Computed values

Pb₃GeBr₈ (R-3m) by r²SCAN+rVV10 => field gradient Vzz (Ge) 1.89 ×10²¹ V/m², field gradient's asymmetry (Ge) 0.00, quadrupole coupling size (Ge) 8.94 MHz, highest NQR line (Ge) 1.49 MHz
double perovskite WCa₃O₆, W_Ca defect, on the 2a site, fractional coordinates 0, 0, 0 by r²SCAN with HSE06 band edges => unpaired electrons (charge +4) 0.00, unpaired electrons (charge +3) 1, unpaired electrons (charge +2) 2, unpaired electrons (charge +1) 3, unpaired electrons (charge 0) 2, unpaired electrons (charge -1) 1
RuTi₃Te₆ (R-3) by r²SCAN => elastic constant (C11) 100 GPa, elastic constant (C12) 19.2 GPa, elastic constant (C13) 41.2 GPa, elastic constant (C33) 99.2 GPa, elastic constant (C44) 58.1 GPa, elastic constant (C14) -1.4 GPa
Pt₄Zr₂HfGe₄ (Immm), at 8 GPa by r²SCAN+rVV10 => volume 16 Å³/atom
CuZr₂Ge (P4/mmm) by HSEsol => density of states within about 0.2 eV of the Fermi level 0.557 states/eV per atom, mean Fermi velocity 3.736 10⁵ m/s
Sr3Cr2O8 (R-3m) by HSE06 => spin moment of Cr 0.75 μB
In₂CuAsTe₂ (I-4m2) by r²SCAN (remark: without LO-TO splitting) => top optical phonon 207 cm-1
ThGeTe (I4/mmm), electrons by HSE06 + SOC => Seebeck coefficient at 900 K (doping 1e+20 per cm³) -15 μV/K, Seebeck coefficient at 900 K (doping 1e+21 per cm³) -49 μV/K
InAl₅As₆ (P-31m) by MS1 => volume 19 Å³/atom
AlLiSiS₄ (I222) by HSE06 => computed least direct gap 4.99 eV
MnHf₃Sc₃Sb₂ (P-62m) by r²SCAN + SOC => magnetic anisotropy constant 0.88 MJ/m³, spin magnetisation 0.14 T
Ag3HfF7 (Cm), interstitial H, in the growth that favours it most by r²SCAN with HSE06 band edges (remark: further charges may be stable) => formation energy with Fermi level at valence band top (charge +1) -0.90 eV, formation energy with Fermi level at valence band top (charge -1) 4.18 eV